Calculations on Cu₂YCl₆ (space group P1̄, #2) with r²SCAN+U+rVV10 yield a distance to the convex hull of 63 meV/atom and a crystal density of 3.25 g cm⁻³. Calculations on FeCH₃PO₃·H₂O (space group P2₁, #4) with r²SCAN+rVV10 yield a distance to the convex hull of 44 meV/atom, a cohesive energy of the solid of 4.44 eV atom⁻¹ and a crystal density of 2.41 g cm⁻³. Calculations on Cs3Na2NpS6 (space group C2/m) with r²SCAN+rVV10 yield a distance to the convex hull of 160 meV/atom, a cohesive energy of the solid of 3.61 eV atom⁻¹, a crystal density of 4.20 g cm⁻³ and a SOC-corrected formation energy of -1.302 eV atom⁻¹. Calculations on YLa₂K₃Se₆ (space group C2/m, #12) with r²SCAN+rVV10 yield a distance to the convex hull of 6 meV/atom, a cohesive energy of the solid of 4.73 eV atom⁻¹ and a crystal density of 4.31 g cm⁻³. Calculations on C₁₃H₁₃NO₅ (space group Pc, #7) with r²SCAN+rVV10 yield a distance to the convex hull of 173 meV/atom, a cohesive energy of the solid of 5.05 eV atom⁻¹ and a crystal density of 1.49 g cm⁻³. With r²SCAN+U, we obtain for CrCdF₆ (space group R3̄, #148) a distance to the convex hull of 0.0 meV/atom and a crystal density of 4.34 g cm⁻³. With r²SCAN, we obtain for MnCeNa₂Se₄ (space group P2/m, #10) a distance to the convex hull of 26 meV/atom, a cohesive energy of the solid of 3.90 eV atom⁻¹ and a crystal density of 4.70 g cm⁻³. With r²SCAN+U+rVV10, we obtain for FeMnBr₄ (space group C2/m, #12) a distance to the convex hull of 2 meV/atom and a crystal density of 4.54 g cm⁻³.